KIrCl6 (F-43m, no. 216) | r2SCAN+rVV10 | permittivity at 633 nm (ε1) 2.1 | permittivity at 633 nm (ε2) 0.81
MgAuZn (P63/mmc, no. 194) | r2SCAN meta-GGA | permittivity at 633 nm (ε1) -19 | permittivity at 633 nm (ε2) 9.8
ScCuSi (P-62m, no. 189) | r2SCAN meta-GGA | permittivity at 633 nm (ε1) 6.0 | permittivity at 633 nm (ε2) 19
Y2Bi (P4/nmm, no. 129) | r2SCAN+rVV10 | permittivity at 633 nm (ε1) 6.1 | permittivity at 633 nm (ε2) 11
FePt2Cu (Pmmm, no. 47) | r2SCAN meta-GGA | permittivity at 633 nm (ε1) -3.2 | permittivity at 633 nm (ε2) 30
ordered TaW2.5Mo2.5 (C2/m, no. 12) | r2SCAN meta-GGA | permittivity at 633 nm (ε1) -0.26 | permittivity at 633 nm (ε2) 27
Ta2W (I4/mmm, no. 139) | r2SCAN meta-GGA | permittivity at 633 nm (ε1) 1.5 | permittivity at 633 nm (ε2) 19
LaYPtGa (Amm2) | r2SCAN meta-GGA | permittivity at 633 nm (ε1) -3.4 | permittivity at 633 nm (ε2) 15
TbCoSi2 (Cmcm, no. 63) | r2SCAN meta-GGA | permittivity at 633 nm (ε1) 1.7 | permittivity at 633 nm (ε2) 11
Mg2Ni3Cu (R-3m, no. 166) | r2SCAN meta-GGA | permittivity at 633 nm (ε1) -9.5 | permittivity at 633 nm (ε2) 16
AlZr6N4 (Cmcm, no. 63) | r2SCAN meta-GGA | permittivity at 633 nm (ε1) -4.1 | permittivity at 633 nm (ε2) 17
Nb5Pt3O (P63/mcm, no. 193) | r2SCAN meta-GGA | permittivity at 633 nm (ε1) 3.5 | permittivity at 633 nm (ε2) 27
tricopper silicide (P63/mmc, no. 194) | r2SCAN meta-GGA | permittivity at 633 nm (ε1) 1.8 | permittivity at 633 nm (ε2) 11
BaNi2As2 (C2/c) | r2SCAN meta-GGA | permittivity at 633 nm (ε1) -2.7 | permittivity at 633 nm (ε2) 9.8
MgIrCuSn (F-43m, no. 216) | r2SCAN meta-GGA | permittivity at 633 nm (ε1) 0.61 | permittivity at 633 nm (ε2) 7.3
La2Zn5Si3 (P4mm, no. 99) | r2SCAN meta-GGA | permittivity at 633 nm (ε1) 4.5 | permittivity at 633 nm (ε2) 25